First-principles data

DFT-r2SCAN gives AcPd4Al in Cmmm a unit cell volume (12 atoms) of 225.5 Å³.
PET-MAD-S 1.6 (machine-learned potential) predicts that strontium hexafluorogermanate (SrGeF6) in Fm-3m has a unit cell volume of 597.4 Å³, a number of atoms in the cell of 32 and a volume per atom of 18.67 Å³.
DFT-r2SCAN predicts that Fe3Ni3Pt2 in Pmmm has a unit cell volume (8 atoms) of 99.60 Å³ and a volume per atom of 12.45 Å³.
DFT (LDA) gives ZnCd2S2Se in P1 a unit cell volume (Z = 2) of 237.7 Å³.